LDA gives Au4Ti [I4/m] a N(E) within ~0.4 eV of E_F of 0.757 states/eV per atom. LDA gives GaNi4As3 [P-6m2] a N(E) within ~0.2 eV of E_F of 0.565 states/eV per atom. r2SCAN gives SrMgZn2Ga [I4mm] a V_zz(Sr) of 1.39 ×10²¹ V/m², a Sr-site field-gradient asymmetry parameter of 0.00, an absolute value of the nuclear quadrupole coupling constant of strontium of 10.3 MHz, a highest Sr NQR frequency of 1.71 MHz, a V_zz(Mg) of -0.31 ×10²¹ V/m² and a Mg-site field-gradient asymmetry parameter of 0.00. r2SCAN predicts that Sn2Mg [Fddd] has a L* (CIELAB colour) of 92, a CIE a* of 0.00, a CIELAB b* of -2 and a colour coordinate C* (CIELAB) of 2. r2SCAN shifted to the HSE06 gap gives GaCuCsF6 [Imma] a refractive index n_a at 589 nm of 1.50, an index of refraction for b-polarized light (589 nm) of 1.45 and an index of refraction along c at a wavelength of 589 nm of 1.46. r2SCAN + spin-orbit coupling gives AgCoLi2H6 [P-3m1] a valence-band spin-splitting energy of 0.00 meV, a valence-band spin-splitting coefficient α of 0.00 eV Å, a conduction-band spin splitting of 0.00 meV and a conduction-band spin-splitting constant α of 0.00 eV Å. r2SCAN shifted to the HSE06 gap gives Hf3Lu4O12 [P-1] an index of refraction at 589 nm for light polarized 45° from the c-axis of 2.00, a n(589 nm) at 43° from the b axis of 2.02 and a n(589 nm) at 47° from the b axis of 2.04. r2SCAN gives amorphous Ti0.51W0.22Si0.15Nb0.12O2.28 (remark: a learned potential made the glass) a static relative permittivity of 18.7. r2SCAN gives CaAgTlF6 [P42nm] an absolute value of the nuclear quadrupole coupling constant of calcium of 1.90 MHz and a highest Ca NQR frequency of 0.405 MHz. HSE06 gives HgCs2Se2 [C2/m] an electron band mass of 0.38 m0. MN15-L gives Pb3BaO4 [I4mm] (ε_[100] = +0.75%, uniaxial) a computed band gap of 2.19 eV. r2SCAN predicts that CaAgZn2 [R-3m] has an enthalpy of formation of -0.19 eV atom⁻¹. r2SCAN predicts that BaPd4CuSb2 [R-3m] has an absolute value of the nuclear quadrupole coupling constant of copper of 6.52 MHz, a highest Cu NQR frequency of 3.26 MHz, a V_zz(Sb) of -2.92 ×10²¹ V/m², a Sb-site field-gradient asymmetry parameter of 0.00, an absolute value of the nuclear quadrupole coupling constant of antimony of 38.4 MHz and a highest Sb NQR frequency of 11.5 MHz. r2SCAN + spin-orbit coupling gives Bi2MgSrBa [Cmc21] (remark: The undoped crystal's own electrons and holes change the coefficient by 10 μV/K or more up to 10¹⁹ per cm³ at 600 K and up to 10¹⁹ at 900 K, and the second set's often at heavier doping and lower temperature too. Those values, of which some even have their sign reversed, hang on the gap, and on giving electrons and holes the same relaxation time. r2SCAN usually makes a gap too narrow. HSE06 gives these bands a gap of 0.32 eV) an undoped electrical conductivity over relaxation time along the c axis at 300 K of 0.0059 ×10¹⁸ per Ω m s, an undoped electrical conductivity over relaxation time along the c axis at 600 K of 0.19 ×10¹⁸ per Ω m s and an undoped electrical conductivity over relaxation time along the c axis at 900 K of 0.72 ×10¹⁸ per Ω m s. r2SCAN gives Ba4AsTe2I [I4/mmm] an average volume per atom of 43.0 Å3/atom. r2SCAN+rVV10 predicts that C3H7O8Yb [P-1] has a bandgap pressure coefficient α_P of 7.5 meV/GPa, a computed band-gap deformation potential dE_g/d ln V of -0.15 eV, a computed dE_g^dir/d ln V of -0.19 eV, a fractional change in magnetic moment per fractional change in volume of 0.01 and a bulk modulus −V(∂P/∂V) of 20.5 GPa.